First-principles data

Crystal & Space group & Functional & Unit cell volume (Z = 2) [Å³] \\
\hline
TmAuGe & P63mc, no. 186 & SevenNet-l3i5 (machine-learned potential) & 124.1 \\